DFT results

At the r2SCAN level, cubic In2NiPd (Fm-3m) shows a Fermi-level DOS projected onto Ni 3d orbitals (per eV per Ni atom) of 0.53, a Fermi-level DOS projected onto Pd 4d orbitals (per eV per Pd atom) of 0.19, a Fermi-level DOS projected onto In 5s orbitals (per eV per In atom) of 0.057 and a Fermi-level DOS projected onto In 5p orbitals (per eV per In atom) of 0.26.